crystal & space group & theory & result \\
\hline
Ga$_3$Zn$_2$Mg & No. 166 & DFT-r2SCAN & occupation n_3d per Zn atom 10; occupied Zn 3d band center relative to the Fermi level -7.88 eV; occupation n_4s per Ga atom 1.3; occupied Ga 4s band center relative to the Fermi level -6.18 eV; occupation n_4p per Ga atom 2.6; occupied Ga 4p band center relative to the Fermi level -3.90 eV \\
C$_{20}$H$_{12}$Cl$_4$N$_2$O$_2$ & No. 2 & r2SCAN+rVV10 & occupation n_2p per N atom 3.5; N 2p-band center vs. VBM (occupied states) -3.39 eV; occupation n_3p per Cl atom 5.0; Cl 3p-band center vs. VBM (occupied states) -3.08 eV \\
NiRuZnAl & Pmmm & DFT-r2SCAN & occupation n_3d per Ni atom 9.0; occupied Ni 3d band center relative to the Fermi level -1.56 eV; occupation n_4d per Ru atom 7.8; occupied Ru 4d band center relative to the Fermi level -2.22 eV; occupation n_3d per Zn atom 9.9; occupied Zn 3d band center relative to the Fermi level -7.08 eV \\
Zn$_{17}$Lu$_2$ & No. 194 & DFT-r2SCAN & occupation n_5d per Lu atom 3.2; occupied Lu 5d band center relative to the Fermi level -2.35 eV; occupation n_4f per Lu atom 14; occupied Lu 4f band center relative to the Fermi level -5.33 eV; occupation n_3d per Zn atom 10; occupied Zn 3d band center relative to the Fermi level -7.86 eV \\